We ran r2SCAN on Pt3 Y2 [C2/m] and found that its density of electronic states at ε$_{F}$ is 0.50 per eV per atom. We ran r2SCAN on Cu1 Ir2 Zr3 [Cmmm] and found that its density of electronic states at ε$_{F}$ is 0.63 per eV per atom. We ran r2SCAN on Ga5 Ir2 Sr5 [C2/m] and found that its density of electronic states at ε$_{F}$ is 0.70 per eV per atom. We ran r2SCAN on Ac1 Pd1 Si3 [I4mm] and found that its density of electronic states at ε$_{F}$ is 0.23 per eV per atom. When Au2 La3 Sr1 [Pmc2$_{1}$] is calculated with r2SCAN, the density of electronic states at ε$_{F}$ is 1.09 per eV per atom. When Al6 Cu6 Pu1 [Immm] is calculated with r2SCAN, the density of electronic states at ε$_{F}$ is 0.35 per eV per atom. When Ge2 S3 Sc6 Te1 [C2/m] is calculated with r2SCAN, the density of electronic states at ε$_{F}$ is 0.30 per eV per atom. We ran r2SCAN on Ca2NiRh3Si4 [P-4m2] and found that its density of electronic states at ε$_{F}$ is 0.59 per eV per atom.